Within DFT (PBEsol), PbSn (P4/mmm) is found to have a heat capacity at constant pressure at 300 K of 53.08 J/(mol K) and an entropy at 298.15 K of 120.40 J/(mol K).